Simulation summary

| compound | symmetry | functional | mean distance from the Ti site to its 4 nearest neighbours [Å] |
|---|---|---|---|
| monoclinic magnesium titanate | C2/m, No. 12 | r²SCAN | 1.825 |